Simulation summary

Ba2V4Te3O18 (C2/c), geometry: r2SCAN | CAM-B3LYP | calculated band gap 7.24 eV